We ran GGA-PBEsol on Cd3SbBr3 [Pm-3m, No. 221] and found that its unit cell volume (Z = 1) is 193.0 Å³ and its volume per atom is 27.58 Å³.

When Ge2SbGaSe5 [P3m1, No. 156] is calculated with rev-vdW-DF2, the unit-cell volume (Z = 1) is 211.5 Å³ and the volume per atom is 23.50 Å³.

We ran vdW-DF-C09 on the scandium titanium aluminum oxide Sc3TiAl2O9 [P4/mmm, No. 123] and found that its volume of the unit cell is 152.0 Å³, its number of formula units Z is 1 and its volume per atom is 10.14 Å³.

When CdMnSi [P4/nmm] is calculated with HSE, the unit cell volume (6 atoms) is 111.5 Å³.

When CoNi3Ge4 [R3] is calculated with GGA-PBEsol, the unit cell volume (hexagonal axes, 24 atoms) is 297.9 Å³.

When In2PAs [R-3m] is calculated with SCAN+rVV10, the unit cell volume (hexagonal axes) is 645.6 Å³, the number of formula units Z is 6 and the volume per atom is 26.90 Å³.

When NiWSe4 [P2/c] is calculated with HISS, the volume of the unit cell (Z = 2) is 223.3 Å³.

We ran PET-MAD-S 1.6 (machine-learned potential) on intermetallic SrMg2Rh2 [P4/mbm, No. 127] and found that its unit cell volume (Z = 2) is 189.2 Å³.

We ran GGA-PBEsol on ruthenium aluminide (RuAl) [P4/mmm, No. 123] and found that its unit cell volume (2 atoms) is 26.35 Å³.

We ran PET-OMat-S (machine-learned potential) on the lead zinc selenide Pb3ZnSe4 [P4/mmm, No. 123] and found that its conventional cell volume (Z = 1) is 223.0 Å³ and its volume per atom is 27.87 Å³.

When the copper manganese antimonide CuMnSb [I-4m2, No. 119] is calculated with SevenNet-l3i5 (machine-learned potential), the volume of the conventional unit cell (6 atoms) is 112.6 Å³.

We ran r²SCANh on wurtz-stannite Li2CdGeS4 and found that its unit cell volume (Z = 2) is 340.0 Å³.